DFT results

| formula | space group | theory | remark | result |
|---|---|---|---|---|
| Ru2Pt2NiAl5 | P4mm | MACE-MPA-0 (machine-learned potential) | - | unit-cell volume 136.7 Å³; number of atoms in the cell 10; volume per atom 13.67 Å³ |
| Cs3MgH5 | I4/mcm | DFT-r2SCAN | - | unit-cell volume (Z = 4) 884.9 Å³; volume per atom 24.58 Å³ |
| YPdTl | P-62m | DFT-r2SCAN | - | unit-cell volume (Z = 3) 199.3 Å³; volume per atom 22.15 Å³ |
| Sc2ZrTaNi8Ga4 | Imm2 | DFT-r2SCAN | - | unit-cell volume 449.1 Å³; number of atoms in the cell 32 |
| BiSe2 (bismuth diselenide) | P-3m1 | r²SCAN+rVV10 | - | unit-cell volume (Z = 1) 80.04 Å³; volume per atom 26.68 Å³ |
| ZnTe (zinc telluride) | - | PET-OMAD-S (machine-learned potential) | - | unit-cell volume (8 atoms) 224.1 Å³; volume per atom 28.01 Å³ |
| cuprostibite (dicopper antimonide) | - | PET-OMat-S (machine-learned potential) | - | unit-cell volume 98.78 Å³; number of atoms in the cell 6 |
| NbMo2ReS8 | P-6m2 | PBE+D3(BJ) | - | unit-cell volume 210.4 Å³; number of atoms in the cell 12 |
| KLiCdO2 | C2/m | DFT-PBEsol | - | unit-cell volume 302.3 Å³; number of atoms in the cell 20 |
| Li2La2Rh4B | I4/mmm | DFT-r2SCAN | - | unit-cell volume 297.9 Å³; number of atoms in the cell 18 |
| Cd2ZnTe3 | I-4m2 | DFT-r2SCAN | - | unit-cell volume 392.6 Å³; number of atoms in the cell 12; volume per atom 32.72 Å³ |
| Cu3Ga | Fm-3m | MACE-MPA-0 (machine-learned potential) | - | unit-cell volume 203.5 Å³; number of atoms in the cell 16 |
| TaZr2Ru4Ge2Si2 | Immm | r²SCAN+D3(BJ) | - | unit-cell volume (22 atoms) 340.2 Å³; volume per atom 15.46 Å³ |
| Zr2Rh6B | Fm-3m | DFT-r2SCAN | - | unit-cell volume (36 atoms) 514.8 Å³; volume per atom 14.30 Å³ |
| NbMnFeSn | F-43m | PET-OMat-S (machine-learned potential) | - | unit-cell volume (Z = 4) 233.0 Å³ |
| MgPtIn | F-43m | DFT-PBEsol | - | unit-cell volume 249.7 Å³; number of formula units Z 4 |
| PdTi4Te8 | P3m1 | DFT-r2SCAN | - | unit-cell volume (13 atoms) 354.4 Å³ |
| K5AuAs2 | R-3m | DFT-PBEsol | - | unit-cell volume (hexagonal axes) 751.1 Å³; number of atoms in the cell 24 |
| RbZnVO4 | P63 | DFT-PBE | - | unit-cell volume (14 atoms) 253.4 Å³ |
| CaIn2Sb | P4/mmm | DFT-PBEsol | - | unit-cell volume 103.5 Å³; number of atoms in the cell 4 |
| MgCd2F6 | P42/mnm | DFT-r2SCAN | - | unit-cell volume 246.1 Å³; number of atoms in the cell 18 |
| Ni2In-type MnFeGe | P63/mmc | DFT-r2SCAN | - | unit-cell volume 79.91 Å³; number of formula units Z 2 |
| InGaScAlS6 | R3 | SevenNet-l3i5 (machine-learned potential) | - | unit-cell volume (hexagonal axes) 601.3 Å³; number of atoms in the cell 30 |
| BiAlSb2S6 | R3m | HSE06+D3(BJ) | - | unit-cell volume (hexagonal axes, 30 atoms) 658.6 Å³ |
| HfZrVN3 | P63mc | PET-OMat-S (machine-learned potential) | - | unit-cell volume (12 atoms) 129.6 Å³; volume per atom 10.80 Å³ |
| TlAuI4 | C2/c | r²SCAN+rVV10 | - | unit-cell volume (Z = 4) 914.6 Å³ |
| RbLiScF5 | C2/c | DFT-r2SCAN | - | unit-cell volume 505.0 Å³; number of formula units Z 4 |
| TlInP2Se6 | P-1 | DFT-PBE | it relaxed far from the starting structure | unit-cell volume 620.6 Å³; number of formula units Z 2 |
| ErPtSi | Pnma | DFT-r2SCAN | - | unit-cell volume 217.6 Å³; number of formula units Z 4 |
| W3VO8 | C2/m | WC | - | unit-cell volume (24 atoms) 256.2 Å³ |
| Ru2Al3 | I4/mmm | DFT-PBE | - | unit-cell volume (Z = 2) 138.1 Å³; volume per atom 13.81 Å³ |
| CsSrTlI6 | P312 | DFT-PBEsol | - | unit-cell volume (9 atoms) 466.2 Å³ |